{"compound": "ReMoP2", "space_group": "#194", "method": "DFT-r2SCAN", "unit cell volume [Å³]": 114.0, "number of formula units Z": 2}
{"compound": "Mo2S3Te", "space_group": "#12", "method": "r2SCAN+D3(BJ)", "cell volume V [Å³]": 478.9, "number of formula units Z": 4, "volume per atom [Å³]": 19.95}
{"compound": "RuNi", "space_group": "#129", "method": "DFT-r2SCAN", "cell volume [Å³]": 48.47, "number of atoms in the cell": 4, "volume per atom [Å³]": 12.12}
{"compound": "TiAl", "space_group": "Pmma", "method": "TPSS", "unit cell volume (Z = 2) [Å³]": 63.54, "volume per atom [Å³]": 15.89}
{"compound": "NpCl4", "space_group": "C2/m", "method": "r2SCAN+rVV10", "unit cell volume [Å³]": 534.2, "number of atoms in the cell": 20}
{"compound": "Na3Ag2AuF6", "space_group": "C2/m", "method": "SevenNet-0 (machine-learned potential)", "cell volume V (Z = 2) [Å³]": 393.1, "volume per atom [Å³]": 16.38}
{"compound": "CaSn2Te3", "space_group": "#164", "method": "DFT-HSE06", "unit cell volume [Å³]": 195.9, "number of atoms in the cell": 6}
{"compound": "SrCa2BiN3", "space_group": "#11", "method": "DFT-r2SCAN", "conventional cell volume [Å³]": 600.0, "number of atoms in the cell": 28, "volume per atom [Å³]": 21.43}